Calculated properties

Task: estimate the r²SCAN (on a learned potential's structures, which DFT didn't relax again where its forces were small, with any size correction from that potential's own relaxations) result for GaAlCr2O6 (R3) (ion: Cu, by: interstitial, directions: 1).
Answer: diffusion barrier of interstitial copper along the most favourable path 1.86 eV